Computed values

elpasolite Rb2NaFeF6; r²SCAN+U; vib. free energy (50 K) 41 meV per atom; vib. free energy (100 K) 37 meV per atom; vib. free energy (200 K) 21 meV per atom; vib. free energy (298 K) -5 meV per atom; vib. free energy (600 K) -126 meV per atom; vib. free energy (1000 K) -344 meV per atom
Lu3Au3Sb4 (space group I-43d); DFT (r2SCAN); vib. free energy (50 K) 17 meV per atom; vib. free energy (100 K) 10 meV per atom; vib. free energy (200 K) -20 meV per atom; vib. free energy (298 K) -62 meV per atom; vib. free energy (600 K) -235 meV per atom; vib. free energy (1000 K) -524 meV per atom
BiGaSeO6 (space group P-31c); DFT (r2SCAN); vib. free energy (50 K) 70 meV per atom; vib. free energy (100 K) 68 meV per atom; vib. free energy (200 K) 59 meV per atom; vib. free energy (298 K) 42 meV per atom; vib. free energy (600 K) -43 meV per atom; vib. free energy (1000 K) -210 meV per atom
SrFe2(SO3)4 (space group P2/m); r²SCAN+U; vib. free energy (50 K) 78 meV per atom; vib. free energy (100 K) 76 meV per atom; vib. free energy (200 K) 67 meV per atom; vib. free energy (298 K) 51 meV per atom; vib. free energy (600 K) -32 meV per atom; vib. free energy (1000 K) -196 meV per atom
ScSb3Te6 (space group R-3m); r²SCAN+rVV10; vib. free energy (50 K) 17 meV per atom; vib. free energy (100 K) 9 meV per atom; vib. free energy (200 K) -21 meV per atom; vib. free energy (298 K) -63 meV per atom; vib. free energy (600 K) -237 meV per atom; vib. free energy (1000 K) -528 meV per atom
Y3O2F5 (space group Pnma); DFT (r2SCAN); vib. free energy (50 K) 53 meV per atom; vib. free energy (100 K) 52 meV per atom; vib. free energy (200 K) 41 meV per atom; vib. free energy (298 K) 22 meV per atom; vib. free energy (600 K) -74 meV per atom; vib. free energy (1000 K) -260 meV per atom
Rb3I2Cl (space group P-3m1); r²SCAN+rVV10; vib. free energy (50 K) 11 meV per atom; vib. free energy (100 K) 0.0 meV per atom; vib. free energy (200 K) -38 meV per atom; vib. free energy (298 K) -88 meV per atom; vib. free energy (600 K) -287 meV per atom; vib. free energy (1000 K) -610 meV per atom
Ir2S3 (space group Pbcn); DFT (r2SCAN); vib. free energy (50 K) 52 meV per atom; vib. free energy (100 K) 50 meV per atom; vib. free energy (200 K) 39 meV per atom; vib. free energy (298 K) 20 meV per atom; vib. free energy (600 K) -79 meV per atom; vib. free energy (1000 K) -267 meV per atom
ZnAu2O4 (space group I4_1/amd); DFT (r2SCAN); vib. free energy (50 K) 62 meV per atom; vib. free energy (100 K) 59 meV per atom; vib. free energy (200 K) 46 meV per atom; vib. free energy (298 K) 25 meV per atom; vib. free energy (600 K) -75 meV per atom; vib. free energy (1000 K) -264 meV per atom
CdInSbTe (space group R3m); r²SCAN+rVV10; vib. free energy (50 K) 18 meV per atom; vib. free energy (100 K) 10 meV per atom; vib. free energy (200 K) -20 meV per atom; vib. free energy (298 K) -62 meV per atom; vib. free energy (600 K) -235 meV per atom; vib. free energy (1000 K) -525 meV per atom
Y3(SeO3)4F (space group P6_3); DFT (r2SCAN); vib. free energy (50 K) 65 meV per atom; vib. free energy (100 K) 62 meV per atom; vib. free energy (200 K) 51 meV per atom; vib. free energy (298 K) 32 meV per atom; vib. free energy (600 K) -63 meV per atom; vib. free energy (1000 K) -244 meV per atom
Hf4CN3 (space group Pm-3m); DFT (r2SCAN); vib. free energy (50 K) 61 meV per atom; vib. free energy (100 K) 59 meV per atom; vib. free energy (200 K) 48 meV per atom; vib. free energy (298 K) 30 meV per atom; vib. free energy (600 K) -65 meV per atom; vib. free energy (1000 K) -246 meV per atom
SrNi2As2 (space group I4/mmm); DFT (r2SCAN); vib. free energy (50 K) 26 meV per atom; vib. free energy (100 K) 21 meV per atom; vib. free energy (200 K) -2 meV per atom; vib. free energy (298 K) -36 meV per atom; vib. free energy (600 K) -184 meV per atom; vib. free energy (1000 K) -439 meV per atom
Ba2BiCmO6 (space group P21/c); DFT (r2SCAN); vib. free energy (50 K) 45 meV per atom; vib. free energy (100 K) 41 meV per atom; vib. free energy (200 K) 25 meV per atom; vib. free energy (298 K) -1 meV per atom; vib. free energy (600 K) -120 meV per atom; vib. free energy (1000 K) -336 meV per atom
Cu2MnGeTe2S2 (space group C2); DFT (r2SCAN); vib. free energy (50 K) 29 meV per atom; vib. free energy (100 K) 25 meV per atom; vib. free energy (200 K) 3 meV per atom; vib. free energy (298 K) -30 meV per atom; vib. free energy (600 K) -172 meV per atom; vib. free energy (1000 K) -420 meV per atom
Ni4B3 (space group C2/c); DFT (r2SCAN); vib. free energy (50 K) 65 meV per atom; vib. free energy (100 K) 64 meV per atom; vib. free energy (200 K) 56 meV per atom; vib. free energy (298 K) 40 meV per atom; vib. free energy (600 K) -45 meV per atom; vib. free energy (1000 K) -213 meV per atom